Calculated properties

At the DFT (r2SCAN) level, Li7Sn2 (Cmmm) shows a unit cell volume (36 atoms) of 630.3 Å³. According to HISS, Y6Ge3Se2S (C2/m) has a unit cell volume (Z = 2) of 590.1 Å³ and a volume per atom of 24.59 Å³. At the rev-vdW-DF2 level, AuTeI (P21/c) shows a unit cell volume of 393.2 Å³ and a number of atoms in the cell of 12. According to SevenNet-0 (machine-learned potential), Sr2TiNbO6 (P4/mmm) has a unit cell volume of 130.2 Å³ and a number of atoms in the cell of 10. According to optPBE-vdW, ordered Ge0.25Si0.75 (P-4m2) has a unit cell volume of 85.28 Å³ and a number of atoms in the cell of 4. According to DFT (r2SCAN), Ge2ON2 (Cc) has a unit cell volume (20 atoms) of 265.2 Å³. According to DFT (r2SCAN), TiNi14Si (Amm2) has a unit cell volume of 346.2 Å³ and a number of atoms in the cell of 32. At the DFT (r2SCAN) level, BeMgCd2TeSe3 (Cm) shows a unit cell volume of 422.6 Å³, a number of atoms in the cell of 16 and a volume per atom of 26.41 Å³. According to PBE+D3(BJ), 1T-HfS2 (P-3m1) has a unit cell volume (3 atoms) of 64.94 Å³. According to r²SCANh, Zn4Ti5GeO16 (Cm) has a unit cell volume (Z = 2) of 558.0 Å³. According to GAM, Y6Pd2LiAg3 (I4mm) has a unit cell volume of 591.0 Å³ and a number of atoms in the cell of 24. According to r²SCAN+rVV10, Cs2AuH (Cmcm) has a unit cell volume (16 atoms) of 575.5 Å³ and a volume per atom of 35.97 Å³. According to DFT-LDA, In4Sb3P (P-43m) has a unit cell volume of 251.0 Å³ and a number of formula units Z of 1. According to optB88-vdW, Cu2HfP2 (P-3m1) has a unit cell volume of 77.67 Å³, a number of formula units Z of 1 and a volume per atom of 15.53 Å³. According to DFT (r2SCAN), YNi3ZnB (P6/mmm) has a unit cell volume of 152.5 Å³ and a number of formula units Z of 2. At the SevenNet-0 (machine-learned potential) level, LiCu (Pm-3m) shows a unit cell volume (Z = 1) of 25.23 Å³. According to DFT (r2SCAN), LaIrCuZn (R3m) has a unit cell volume (hexagonal axes) of 238.3 Å³ and a number of atoms in the cell of 12. At the DFT (r2SCAN) level, AgCuIn (F-43m) shows a unit cell volume (12 atoms) of 228.9 Å³ and a volume per atom of 19.08 Å³. According to GFN1-xTB (tight binding), omega-phase niobium metal has a unit cell volume (3 atoms) of 59.45 Å³. According to r²SCAN+rVV10, layered perovskite Ca3Ti2O7 has a unit cell volume of 565.9 Å³, a number of atoms in the cell of 48 and a volume per atom of 11.79 Å³. According to r²SCAN+rVV10, SiTeS (Cc) has a unit cell volume (Z = 4) of 334.3 Å³. At the DFT (r2SCAN) level, Fe6Be6Al (R-3m) shows a unit cell volume (hexagonal axes, Z = 3) of 389.6 Å³. According to DFT (PBE), 211 MAX phase Ti2AlC has a unit cell volume (Z = 2) of 111.8 Å³. According to OFR2, AlB2P3 (P3m1) has a unit cell volume (6 atoms) of 86.55 Å³.